Calculated properties

CsMgVCl6 in C2 by r2SCAN+U+rVV10 → energy above the convex hull 35 meV/atom, density 2.59 g/cm³
SiAs₂ in No. 12 by r2SCAN+rVV10 → energy above the convex hull 87 meV/atom, cohesive energy per atom 3.66 eV/atom, density 4.15 g/cm³; vs lab value: SiAs2 (Pbam): density 4.3 g/cm³